Within r2SCAN+rVV10, Rb$_{4}$PaNp$_{3}$Te$_{8}$ in #166 is found to have a nearest-neighbour bond length d(Pa–Te) of 3.15 Å, a nearest-neighbour bond length d(Np–Te) of 3.17 Å and a nearest-neighbour bond length d(Rb–Te) of 3.61 Å.

Cs$_{2}$AgVCl$_{6}$ in #12 was studied in r2SCAN+U+rVV10, where its nearest-neighbour bond length d(V–Cl) equals 2.41 Å, its nearest-neighbour bond length d(Ag–Cl) equals 2.68 Å and its nearest-neighbour bond length d(Cs–Cl) equals 3.57 Å.

Ag4AuZn10 in C2/m was studied in r2SCAN, where its nearest-neighbour bond length d(Ag–Zn) equals 2.63 Å and its nearest-neighbour bond length d(Au–Zn) equals 2.63 Å.

Within r2SCAN, Ni$_{2}$CuZn$_{4}$ in #139 is found to have a nearest-neighbour bond length d(Cu–Zn) of 2.46 Å and a nearest-neighbour bond length d(Ni–Zn) of 2.46 Å.

Within r2SCAN, MnPt$_{2}$Zn in #123 is found to have a nearest-neighbour bond length d(Mn–Pt) of 2.69 Å and a nearest-neighbour bond length d(Pt–Zn) of 2.69 Å.

Within r2SCAN, Y$_{2}$Co$_{2}$Zn in #127 is found to have a d$_{NN}$(Co–Co) of 2.22 Å, a nearest-neighbour bond length d(Co–Zn) of 2.76 Å and a nearest-neighbour bond length d(Y–Co) of 2.83 Å.

RbHgRuBr$_{6}$ in #149 was studied in r2SCAN+rVV10, where its nearest-neighbour bond length d(Ru–Br) equals 2.51 Å, its nearest-neighbour bond length d(Hg–Br) equals 2.82 Å and its nearest-neighbour bond length d(Rb–Br) equals 3.36 Å.

Within r2SCAN, CaLaCuZn in F-43m is found to have a nearest-neighbour bond length d(Ca–Cu) of 3.16 Å, a nearest-neighbour bond length d(Ca–Zn) of 3.16 Å and a nearest-neighbour bond length d(La–Cu) of 3.16 Å.